Simulation summary

According to r2SCAN+rVV10, SrPbMnO4 (I4mm) has an E_form of -2.21 eV per atom.

According to r2SCAN+D4, ordered W0.5Mo0.5O3 (P2_1/m) has an E_form of -2.13 eV per atom.

At the r2SCAN level, NiCr2GeO6 (R3) shows an E_form of -1.99 eV per atom.

At the LDA level, NiCu3 (P4/mmm) shows an E_form of 0.01 eV per atom.